First-principles data

Within HSE06, N on the S site in ScInS3 in No. 36 (crystallographic site 4a located at 0, 0.39, 0.68) (remark: further charges may be stable) is found to have a (0/−) thermodynamic transition level above the valence band edge of 0.41 eV and a (0/−) thermodynamic transition level below the conduction band edge of 2.26 eV.
Within PET-OMat-S (machine-learned potential), Co5RuAl6 in No. 65 is found to have a K0 of 181 GPa.
A randomly substituted solid solution of Cu2Hg0.75Mn0.25SiS4 in No. 31 was studied in r2SCAN, where its average sphere-integrated spin moment magnitude per Mn atom equals 4.20 μB.
AcAg2Ge2 in No. 139 was studied in r2SCAN, where its λ at the reflectance dip equals 570 nm and its reflectivity at the dip wavelength equals 43 %.
Within r2SCAN with HSE06 band edges, an Al-site vacancy in Sr5CaAl2O8F2 in No. 42 is found to have an emission FWHM at room temperature for electron capture in charge state -2 of 0.71 eV.
Within r2SCAN, YIrAl5 in No. 123 is found to have an ε2^inter(3 eV) of 13 and an ε2^inter(5 eV) of 13.
Within PBEsol, Nb8Cu3Ag in No. 107 is found to have a ρ of 8.948 g/cm³, an avg. NN distance rNN of 2.723 Å, a lattice parameter along the a axis of 4.616 Å, a unit-cell parameter c of 18.15 Å, an avg. distance from Cu to its 9 NNs of 2.696 Å and an avg. distance from Ag to its 9 NNs of 2.706 Å.
the spinel mercury thioindate(110) surface was studied in r2SCAN (remark: may be polar), where its surface energy γ equals 0.49 J/m2.
Within r2SCAN + SOC, RbBa4Sb3O in No. 140 (remark: The undoped crystal's own electrons and holes change the coefficient by 10 μV/K or more up to 10¹⁸ per cm³ at 900 K, and the second set's often at heavier doping and lower temperature too. Those values hang on the gap, and on giving electrons and holes the same relaxation time. r2SCAN usually makes a gap too narrow. HSE06 gives these bands a gap of 1.51 eV) is found to have an intrinsic Seebeck coefficient at 600 K of -300 uV/K and an intrinsic Seebeck coefficient at 900 K of -295 uV/K.
Ag6Te2Se in C2/m was studied in HSE06 + SOC, where its thermopower S at room temperature (undoped, direction of third-highest electrical conductivity) equals 104 uV/K, its thermopower S at 600 K (undoped, direction of third-highest electrical conductivity) equals -7 uV/K and its thermopower S at 900 K (undoped, direction of third-highest electrical conductivity) equals -24 uV/K.
Within AMSET (on HSE06's bands), Ag2ZnSnTe4 in I-4 is found to have an electron drift mobility in the photodiode of 1723.2 cm²/(V s) and a photodiode hole mobility μh of 173.8 cm²/(V s).
Fe2Cl3F in No. 12 was studied in r2SCAN+U+rVV10, where its energy above the convex hull equals 46 meV per atom and its ρ equals 3.07 g/cm³.
Within r2SCAN with HSE06 band edges, Sr on Ag's site in AgMgAsO4 in I-4 (in equilibrium with the phases into which the crystal would decompose) (remark: further charges may be stable) is found to have a ΔHf (EF = E_VBM + Eg/2) of 1.19 eV.
Within r2SCAN, Ca2SnSbO6 in No. 11 is found to have an occupation n_5p per Sb atom of 1.2, an occupied Sb 5p band centre relative to EF of -7.30 eV, an occupation n_2p per O atom of 5.1 and an occupied O 2p band centre relative to EF of -5.04 eV.
ErZnAsO in No. 129 (300 K) was studied in r2SCAN, where its cubic anharmonicity of the forces at classical thermal amplitudes as a percentage of the harmonic term equals 18, its four-phonon scattering as a percentage of all scattering of heat-carrying phonons equals 9 and its coherence contribution to lattice thermal conductivity in percent equals 3.
Ir3InB2 in Pmma was studied in r2SCAN, where its Fermi-level DOS including spin-orbit effects equals 0.31 per eV per atom.
Within r2SCAN+rVV10, Pb2Cu3Cl8 in No. 12 is found to have an enthalpy of formation of -0.99 eV atom⁻¹.
Within PBEsol, Cu3CdZn2Te6 in P3m1 is found to have a volume per atom of 26.9 Å³/atom.
Within r2SCAN, CaAg2Ge2 in I4/mmm is found to have a Drude plasma frequency of 5.4 eV, a root-mean-square Fermi velocity of 0.92 ×10⁶ m/s, an ω_log of 13 meV, an α²F(ω)/ω-weighted RMS phonon energy of 16 meV, a λ⟨(ħω)²⟩ of 77 meV² and an energy below which phonons contribute 50% of the EPC constant λ of 16 meV.
Within RPA+ on r2SCAN's orbitals, migration of the Sn interstitial in corundum aluminum(III) oxide (net charge 0) (remark: In r2SCAN a form with the displaced host atom further from the guest, or the host further rearranged, lies up to 0.4 eV below the lowest compact form; this method missed its lab check) is found to have a migration barrier in all three dimensions of 2.12 eV.
Within r2SCAN, La2Pt8Si in No. 38 is found to have a resistivity–mean free path product along the worst axis of 27.6 ×10⁻¹⁶ Ω m².
Ni on the In site in InP (indium monophosphide) was studied in r2SCAN+rVV10 with HSE06 band edges, where its zero-phonon line for electron capture in charge state 0 equals 0.86 eV, its reorganization energy for electron capture by the q = 0 defect equals 0.20 eV, its ⟨ħω⟩ (e⁻ capture, initial q = 0) equals 26 meV, its lower-bound estimate of the Huang–Rhys parameter S for electron trapping in charge state 0 equals 7.7, its classical nonradiative multiphonon (NMP) barrier for electron capture in charge state 0 equals 0.54 eV and its Eem (radiative e⁻ capture, initial charge 0) equals 0.66 eV.
Cr2AlB in P63/mmc (-1.6% uniaxial strain along [11-20]) was studied in r2SCAN (remark: without LO-TO splitting), where its top zone-centre optical mode equals 729 cm-1.
MoSnSSe3 in No. 156 was studied in optB88-vdW, where its lowest zone-center optical phonon frequency (negative if imaginary) equals 20.15 cm-1.
Within r2SCAN, Ba2CuZn3Ga4 in No. 115 is found to have an enthalpy of formation of -0.33 eV atom⁻¹.
MgIn2Se2S2 in No. 166 was studied in HSE06, where its theoretical Eg equals 2.13 eV.
Within SevenNet-0+D3(BJ) (machine-learned potential), ZrTiNi2Si2 in No. 160 is found to have an enthalpy of formation of -0.73 eV atom⁻¹.
Ce2NiN2 in No. 139 was studied in r2SCAN, where its average volume of cerium atoms by Bader partitioning equals 18.0 Å^3, its average volume of nickel atoms by Bader partitioning equals 16.1 Å^3 and its average volume of nitrogen atoms by Bader partitioning equals 12.4 Å^3.
hexagonal BeO (10-10) deposited on cubic PbS (100) was studied in r2SCAN+rVV10 with HSE06 band edges, where its valence band step from the substrate to the film equals -3.65 eV.
Within r2SCAN+rVV10 with HSE06 band edges, Li on the Ca site in Ca5Bi3F in No. 140 (at fractional coordinates (0.15, 0.65, 0.14), position 16l) is found to have a (0/−) thermodynamic transition level above the valence band edge of 0.01 eV and a (0/−) thermodynamic transition level below the conduction band edge of 0.42 eV.
FrWF6 in No. 15 was studied in r2SCAN+U, where its μ_W equals 0.44 μB.
Within MS-PBEl, MgYAg2Si2 in No. 164 is found to have a DOS within ~0.2 eV of EF of 0.319 states/eV per atom.